DFT results

We ran r2SCAN on La<sub>6</sub>Ir<sub>3</sub>Ga (P2<sub>1</sub>/m, no. 11) and found that its La 5d projected DOS at the Fermi level (states/eV per La atom) is 0.61, its La 4f projected DOS at the Fermi level (states/eV per La atom) is 0.061, its Ir 5d projected DOS at the Fermi level (states/eV per Ir atom) is 0.094, its Ga 4s projected DOS at the Fermi level (states/eV per Ga atom) is 0.017 and its Ga 4p projected DOS at the Fermi level (states/eV per Ga atom) is 0.65.
When LaTaO<sub>4</sub> (P2/c, no. 13) is calculated with HSE06, the theoretical electronic band gap is 5.5 eV.
When amorphous Ge17Se83 is calculated with r2SCAN+D3 (remark: a learned potential made the glass), the formation energy per atom is -0.060 eV per atom.
We ran r2SCAN on KLiSi<sub>2</sub>O<sub>5</sub> (P2<sub>1</sub>, no. 4) and found that its nearest-neighbour Si–O distance is 1.57 Å, its nearest-neighbour Li–O distance is 1.89 Å and its nearest-neighbour K–O distance is 2.73 Å.
When MnGaAl<sub>3</sub> (Imma, no. 74) (biaxially strained by +0.75% in the (001) plane) is calculated with PET-OMat-S (machine-learned potential), the energy difference ΔE with respect to the unstrained lattice is 1.138 meV/atom and the ⟨σ<sub>∥</sub>⟩ (tension positive) is 1.531 GPa.
When TiTaRhAu (P4mm) is calculated with r2SCAN, the unscreened plasma energy of the conduction electrons is 3.54 eV, the minimum unscreened ħω_p over polarizations is 2.22 eV, the energy of the lowest plasmon mode is 13.26 eV, the solar absorptance at zero transmittance is 43 %, the visible light transmission (VLT) through a 10 nm film is 19 % and the hyperbolic spectral bandwidth Δ(ħω) is 0.00 eV.
When BaMg<sub>3</sub>Sn<sub>2</sub> (C2/m, no. 12) is calculated with HSE06 + SOC, the ratio of electrical conductivity to relaxation time along the highest-conductivity axis at 300 K without doping is 120 ×10¹⁸ per Ω m s, the ratio of electrical conductivity to relaxation time along the highest-conductivity axis at 600 K without doping is 130 ×10¹⁸ per Ω m s, the ratio of electrical conductivity to relaxation time along the highest-conductivity axis at 900 K without doping is 130 ×10¹⁸ per Ω m s, the electrical conductivity divided by relaxation time (undoped, second-best conducting axis, 300 K) is 53 ×10¹⁸ per Ω m s, the electrical conductivity divided by relaxation time (undoped, second-best conducting axis, 600 K) is 49 ×10¹⁸ per Ω m s and the electrical conductivity divided by relaxation time (undoped, second-best conducting axis, 900 K) is 52 ×10¹⁸ per Ω m s.
When an orthorhombic AlInN<sub>2</sub> (100) [wurtzite (11-20)]/tetragonal SrTiN<sub>2</sub> (001) junction is calculated with r2SCAN+rVV10 with HSE06 band edges, the valence-band offset (AlInN<sub>2</sub> minus SrTiN<sub>2</sub>) is 0.430 eV and the conduction-band offset (AlInN<sub>2</sub> minus SrTiN<sub>2</sub>) is 1.03 eV.
We ran r2SCAN+U+rVV10 shifted to the HSE06 gap on KTl<sub>3</sub>Co<sub>2</sub>Cl<sub>8</sub> (P-3m1, no. 164) and found that its long-wavelength index of refraction is 1.81, its ε<sub>∞</sub> is 3.29, its optical constant n at 589 nm is 1.86, its static electronic birefringence is 0.078, its optical anisotropy Δn (589 nm) is 0.085 and its Abbe value is 28.
We ran HSE06 on wolframite-type MnMoO4 (P2/c) (on the r2SCAN+D3 structure) (remark: on the structure from r²SCAN+D3) and found that its ε<sub>∞</sub> is 6.35.
When a Li dopant on a Mg site (Li<sub>Mg</sub>) in MgSiP<sub>2</sub> (Pna2<sub>1</sub>, no. 33) (optimal growth conditions for forming the defect) is calculated with r2SCAN with HSE06 band edges (remark: further charges may be stable), the defect formation energy at the valence band maximum (q = 0) is 1.37 eV and the defect formation energy at the valence band maximum (q = -1) is 1.68 eV.
When a B dopant on a Ge site (B<sub>Ge</sub>) in melilite-type Ba<sub>2</sub>MgGe<sub>2</sub>O<sub>7</sub> (substituted fraction x = 1/4) is calculated with r2SCAN+rVV10, the net magnetic moment of the simulation cell (spin only) is 1 Bohr magnetons and the largest local spin magnetic moment μ<sub>spin</sub> is 0.523 Bohr magnetons.
When BiPd<sub>2</sub>O<sub>4</sub>(001) surface (P-1, no. 2) (Pd termination above BiO and, on the other side, BiO termination above O) is calculated with r2SCAN, the γ<sub>avg</sub> is 1.16 J m-2 and the tensile surface stress averaged over both faces and all in-plane directions is 1.3 N/m.
We ran MGGAC on BaYCo<sub>2</sub>O<sub>5</sub> (P4/mmm, no. 123) (ferromagnetic order) and found that its total magnetic moment per atom is 0.6 Bohr magnetons per atom.
We ran HSE06 on Y<sub>4</sub>FeRuCo<sub>2</sub> (Pm, no. 6) (remark: doubtful: the cells may be in different spin or electronic states, so their differences needn't come from the stated change) and found that its electronic DOS in a window of about ±0.2 eV centered on the Fermi energy is 0.588 states/eV per atom, its spin polarization ratio near the Fermi energy is -16.49 % and its largest local spin magnetic moment μ<sub>spin</sub> is 3.038 Bohr magnetons.
When tetragonal double perovskite Sr<sub>2</sub>GaSbO<sub>6</sub> is calculated with PET-OMAD-S (machine-learned potential), the volume is 12 Å³/atom.